1. BaSrZn4 (P6/mmm): WC near-Fermi-level density of states (DOS, window half-width ≈ 0.2 eV) 0.800 states/eV per atom
2. BaCu2Si (Pmmn): mBEEF near-Fermi-level density of states (DOS, window half-width ≈ 0.2 eV) 0.278 states/eV per atom
3. RhCu5(110) surface (P4/mmm), 3.7 Å thick: r2SCAN+rVV10 near-Fermi-level density of states (DOS, window half-width ≈ 0.2 eV) 0.880 states/eV per atom
4. LaV2CoIr (Cmcm): HSE06 hybrid DFT near-Fermi-level density of states (DOS, window half-width ≈ 0.2 eV) 0.586 states/eV per atom
5. ZrCu2Si (P6_3/mmc): DFT-LDA near-Fermi-level density of states (DOS, window half-width ≈ 0.2 eV) 0.185 states/eV per atom
6. La2CuSi(11-20) surface (R3m), 6.3 Å thick: DFT-LDA near-Fermi-level density of states (DOS, window half-width ≈ 0.2 eV) 0.893 states/eV per atom
7. PdNb2S6 (C2/m), ε_[010] = -2%, uniaxial: HSE06+D3(BJ) near-Fermi-level density of states (DOS, window half-width ≈ 0.2 eV) 0.116 states/eV per atom
8. Ti4AlN4 (I4/m): DFT-LDA near-Fermi-level density of states (DOS, window half-width ≈ 0.2 eV) 0.441 states/eV per atom
9. Lu3Al (Pm-3m), on the lattice of La3Al: DFT-LDA near-Fermi-level density of states (DOS, window half-width ≈ 0.2 eV) 0.967 states/eV per atom, average electron speed at the Fermi level 3.588 10⁵ m/s
10. TiW3CN3 (Pmm2): DFT-LDA near-Fermi-level density of states (DOS, window half-width ≈ 0.2 eV) 0.267 states/eV per atom
11. YIn4 (P21/m): optB86b-vdW near-Fermi-level density of states (DOS, window half-width ≈ 0.2 eV) 0.420 states/eV per atom
12. Zr4GaC2S (P-6m2): r2SCAN meta-GGA near-Fermi-level density of states (DOS, window half-width ≈ 0.2 eV) 0.246 states/eV per atom
13. FeMnO3 (P2_1/m): r2SCAN meta-GGA near-Fermi-level density of states (DOS, window half-width ≈ 0.2 eV) 0.166 states/eV per atom, spin polarization P close to the Fermi level -61.50 %, largest local spin magnetic moment μ_spin 3.735 Bohr magnetons
14. Hf3Pb (Pm-3m): BLYP near-Fermi-level density of states (DOS, window half-width ≈ 0.2 eV) 1.013 states/eV per atom, average electron speed at the Fermi level 2.908 10⁵ m/s
15. Hf3Te2 (I4/mmm), (001) biaxial strain, ε = -1.2%: rVV10 near-Fermi-level density of states (DOS, window half-width ≈ 0.2 eV) 0.489 states/eV per atom, strain energy 4.116 meV atom⁻¹, half-trace of the in-plane stress tensor (compression negative) -2.377 GPa
16. PdAuIn2 (P-3m1), (0001) biaxial strain, ε = +3%: DFT (PBEsol) near-Fermi-level density of states (DOS, window half-width ≈ 0.2 eV) 0.411 states/eV per atom, average electron speed at the Fermi level 9.461 10⁵ m/s, strain energy 16.73 meV atom⁻¹, half-trace of the in-plane stress tensor (compression negative) 4.180 GPa
17. Pd4AuAgSn4 (Pm): DFT-LDA near-Fermi-level density of states (DOS, window half-width ≈ 0.2 eV) 0.347 states/eV per atom
18. CaLaSe2 (P4/mmm): HSEsol+SOC near-Fermi-level density of states (DOS, window half-width ≈ 0.2 eV) 0.246 states/eV per atom, average electron speed at the Fermi level 9.075 10⁵ m/s
19. IrRu3 (C2/m): r2SCAN meta-GGA near-Fermi-level density of states (DOS, window half-width ≈ 0.2 eV) 0.941 states/eV per atom, average electron speed at the Fermi level 6.436 10⁵ m/s
20. Ni2As(111) surface (Fm-3m), 12.5 Å thick: DFT (PBEsol) near-Fermi-level density of states (DOS, window half-width ≈ 0.2 eV) 0.921 states/eV per atom
21. HfZr2Cu (P4/mmm): DFT (PBEsol) near-Fermi-level density of states (DOS, window half-width ≈ 0.2 eV) 0.794 states/eV per atom, G_Hill 48.60 GPa, VRH Young's modulus 127.9 GPa, elastic stiffness coefficient c11 187.0 GPa, elastic stiffness coefficient c12 65.04 GPa, elastic stiffness coefficient c13 96.22 GPa
22. Hf3TaP (Pm-3m): SOGGA near-Fermi-level density of states (DOS, window half-width ≈ 0.2 eV) 0.675 states/eV per atom
23. Ru2Ga2Ge (P-3m1): DFT-LDA near-Fermi-level density of states (DOS, window half-width ≈ 0.2 eV) 0.528 states/eV per atom
24. Ti2VSSe5 (P3m1), +1.5% [11-20]/[1-100] shear strain: r2SCAN+D3(BJ) near-Fermi-level density of states (DOS, window half-width ≈ 0.2 eV) 0.312 states/eV per atom, spin polarization P close to the Fermi level 41.07 %, largest local spin magnetic moment μ_spin 1.369 Bohr magnetons